DFT results

## Nb3Mo in P4/mmm, no. 123
r2SCAN results
states at the Fermi level per eV per atom of its element (Nb 4d): 1.04
states at the Fermi level per eV per atom of its element (Mo 4d): 0.90

## LaAg4Ga8 in I4/mmm
r2SCAN results
states at the Fermi level per eV per atom of its element (La 5d): 0.56
states at the Fermi level per eV per atom of its element (La 4f): 0.14
states at the Fermi level per eV per atom of its element (Ag 4d): 0.064
states at the Fermi level per eV per atom of its element (Ga 4s): 0.12
states at the Fermi level per eV per atom of its element (Ga 4p): 0.23